{"compound": "Cu2AgPd3", "space_group": "P4/mmm, #123", "method": "r2SCAN meta-GGA", "remark": "doubtful", "unscreened plasma frequency along c [eV]": 4.757}